Simulation summary

Compound & Symmetry & Theory & Result \\
\hline
BaSrZnP2 & Cmc21 & r2SCAN meta-GGA & hole Fröhlich polaron binding energy 26 meV; electron Fröhlich polaron binding energy 25 meV \\
BaCa$_2$ScTi$_2$O$_9$ & P$\bar{3}$m1 & DFT (PBEsol) & calculated E$_{gap}$ 0.00 eV \\